Calculated properties

formula	space group	method	remark	result
manganese diboride	Cmmm	DFT-PBEsol	not the ground state	total spin moment per formula unit 1.73 μB
ZnPd2Ni	P4/mmm	DFT-r2SCAN	-	total magnetic moment per formula unit 0.00 μ_B